Formula	Space group	Method	Result
MgSn	P4/mmm	r²SCAN	conventional cell volume 46.92 Å³; number of atoms in the cell 2
orthorhombic TaNi2B4	Immm	SOGGA	volume of the conventional unit cell 118.3 Å³; number of formula units Z 2; volume per atom 8.453 Å³
triclinic LiAgCdGeSe3Te	P1	GGA-PBEsol	cell volume 208.6 Å³; number of formula units Z 1
HfPdS4	P2/m	r2SCAN+rVV10	cell volume 122.8 Å³; number of atoms in the cell 6
orthorhombic LiMg5B10C2	Amm2	r²SCAN	unit-cell volume (Z = 2) 324.4 Å³; volume per atom 9.010 Å³
orthorhombic CdZnSeTe	I212121	Stillinger-Weber (force field)	cell volume (16 atoms) 449.0 Å³
monoclinic SrFeF5	C2/c	r²SCAN	unit cell volume 448.6 Å³; number of formula units Z 4
cubic NiO2 (nickel dioxide)	Fd-3m	GGA-PBE	unit cell volume (48 atoms) 508.0 Å³